{"compound": "monoclinic Zr₈FeGa₂", "space_group": "C2/m", "method": "DFT-r2SCAN", "plasma frequency [eV]": 2.27, "Fermi velocity vF (rms) [×10⁵ m/s]": 2.31, "electrical resistivity times electron MFP [×10⁻¹⁶ Ω m²]": 23.4, "smallest intraband plasma frequency [eV]": 1.91, "maximum Drude plasma frequency [eV]": 2.52, "best-axis ρλ [×10⁻¹⁶ Ω m²]": 19.2}
{"compound": "SmMnSi", "space_group": "P4/nmm", "method": "DFT-r2SCAN", "plasma frequency [eV]": 0.68, "Fermi velocity vF (rms) [×10⁵ m/s]": 1.32, "electrical resistivity times electron MFP [×10⁻¹⁶ Ω m²]": 153, "smallest intraband plasma frequency [eV]": 0.65, "maximum Drude plasma frequency [eV]": 0.73, "best-axis ρλ [×10⁻¹⁶ Ω m²]": 138}
{"compound": "hexagonal LaFe₃Si₂", "space_group": "P6₃/mmc", "method": "DFT-r2SCAN", "plasma frequency [eV]": 3.98, "Fermi velocity vF (rms) [×10⁵ m/s]": 4.47, "electrical resistivity times electron MFP [×10⁻¹⁶ Ω m²]": 15.5, "smallest intraband plasma frequency [eV]": 3.26, "maximum Drude plasma frequency [eV]": 4.29, "best-axis ρλ [×10⁻¹⁶ Ω m²]": 13.1}
{"compound": "orthorhombic La₂PtZn₅", "space_group": "Cmcm", "method": "DFT-r2SCAN", "plasma frequency [eV]": 2.93, "Fermi velocity vF (rms) [×10⁵ m/s]": 3.41, "electrical resistivity times electron MFP [×10⁻¹⁶ Ω m²]": 21.7, "smallest intraband plasma frequency [eV]": 2.19, "maximum Drude plasma frequency [eV]": 3.75, "best-axis ρλ [×10⁻¹⁶ Ω m²]": 14.3}
{"compound": "BaNiSe2", "space_group": "P4/nmm", "method": "DFT-r2SCAN", "plasma frequency [eV]": 1.48, "Fermi velocity vF (rms) [×10⁵ m/s]": 2.85, "electrical resistivity times electron MFP [×10⁻¹⁶ Ω m²]": 69.6, "smallest intraband plasma frequency [eV]": 0.50, "maximum Drude plasma frequency [eV]": 1.78, "best-axis ρλ [×10⁻¹⁶ Ω m²]": 49.2}
{"compound": "tetragonal TaRhAl₂", "space_group": "P4/mmm", "method": "DFT-r2SCAN", "plasma frequency [eV]": 4.67, "Fermi velocity vF (rms) [×10⁵ m/s]": 6.51, "electrical resistivity times electron MFP [×10⁻¹⁶ Ω m²]": 15.9, "smallest intraband plasma frequency [eV]": 4.46, "maximum Drude plasma frequency [eV]": 4.77, "best-axis ρλ [×10⁻¹⁶ Ω m²]": 15.3}
{"compound": "monoclinic Ti₃Fe₂Pd₂As₄", "space_group": "Pm", "method": "DFT-r2SCAN", "plasma frequency [eV]": 1.13, "Fermi velocity vF (rms) [×10⁵ m/s]": 1.92, "electrical resistivity times electron MFP [×10⁻¹⁶ Ω m²]": 78.6, "smallest intraband plasma frequency [eV]": 0.92, "maximum Drude plasma frequency [eV]": 1.26, "best-axis ρλ [×10⁻¹⁶ Ω m²]": 66.5}
{"compound": "trigonal CaYGa₂Al₂", "space_group": "P3̄m1", "method": "DFT-r2SCAN", "plasma frequency [eV]": 3.58, "Fermi velocity vF (rms) [×10⁵ m/s]": 5.87, "electrical resistivity times electron MFP [×10⁻¹⁶ Ω m²]": 23.8, "smallest intraband plasma frequency [eV]": 2.54, "maximum Drude plasma frequency [eV]": 3.99, "best-axis ρλ [×10⁻¹⁶ Ω m²]": 19.4}